Computed values

Q: What does r²SCAN give for AgCu₅ [#65]?
A: The lowest optical-branch frequency at the BZ center (negative for an imaginary mode) is 118.5 cm^-1.

Task: estimate the r²SCAN result for HfPdPtAl [#216].
Answer: free-carrier plasma frequency 5.10 eV, rms band velocity at the Fermi level 5.75 ×10⁵ m/s and ρ0 × λ 11.3 ×10⁻¹⁶ Ω m²

Q: What does r²SCAN give for Sr₂MgAu₄Ge₃ [#115]?
A: The density of states at the Fermi level with spin-orbit coupling is 0.42 per eV per atom.

Q: What does r²SCAN give for NiPd₂S₂ [#72]?
A: The unscreened plasma energy of the conduction electrons is 3.39 eV, the lowest principal unscreened plasma frequency is 3.22 eV, the lowest volume plasmon energy Ep is 20.07 eV, the plasmonic quality factor −ε1/ε2 at 633 nm is 0.15, the solar energy absorption of an opaque layer is 39 % and the T_lum (film thickness 10 nm) is 24 %.

Q: What does r²SCAN give for EuNi₅In [#166]?
A: The G is 53.0 GPa, the modulus of elasticity is 140 GPa, the Poisson coefficient is 0.32, the ρ is 9.18 g cm⁻³, the hydrostatic bulk modulus is 128 GPa and the A^U is 0.23.

Task: estimate the r2SCAN+rVV10 with HSE06 band edges result for a Sm atom occupying a La lattice site in alpha-dilanthanum trisulfide (4c lattice site at (0.26, 0.25, 0.96) in reduced coordinates).
Answer: number of unpaired electrons outside 4f shells in charge state +1 1 and number of unpaired electrons outside 4f shells in charge state 0 0.00

Task: estimate the r²SCAN result for Ti₂Ta₄C₃S₃ [#15].
Answer: density of electronic states at εF 0.30 per eV per atom

Q: What does r2SCAN+rVV10 give for CsKEu₂Sb₂ [#99]?
A: The energy above the convex hull is 45 meV atom⁻¹, the cohesive energy (E_coh) is 2.94 eV per atom, the ρ is 4.61 g cm⁻³ and the formation enthalpy with spin-orbit coupling is -0.923 eV per atom.

Q: What does r²SCAN give for MoFeGe [#216]?
A: The bulk modulus B is 219 GPa.

Task: estimate the r²SCAN result for Zn₂SnGeP₄ [#82].
Answer: atomic volume 21.2 Å3/atom

Q: What does r2SCAN+rVV10 give for the (110) face of K₂NaGaH₂F₄ [#139]?
A: The specific surface energy is 0.40 J m⁻².

Task: estimate the r2SCAN with HSE06 band edges result for a film of TaNi₃ on GaN(000-1) (remark: this method failed its lab check).
Answer: electron barrier height 1.34 eV and hole barrier height 1.81 eV

Q: What does HSE06 give for the (001) face of dirubidium chromate [#62] (terminated by Rb over 2 O, from the bulk band edges)?
A: The E_vac − E_CBM is 1.77 eV.

Q: What does MACE-MPA-0 (machine-learned potential) give for InGa₂AlSb₄ [#38]?
A: The lowest optical-branch frequency at the BZ center (negative for an imaginary mode) is 41.51 cm^-1.

Task: estimate the r²SCAN result for Cs₃Tl₂PuO₆ [#12].
Answer: formation energy from the elements -1.77 eV per atom

Task: estimate the r²SCAN result for Rb2NaTa3O9 [P-3m1].
Answer: lowest optical-branch frequency at the BZ center (negative for an imaginary mode) -93.51 cm^-1, mean clamped-ion dielectric constant 4.995, n∞ (orientational average) 2.235 and optical birefringence (extraordinary minus ordinary) -0.004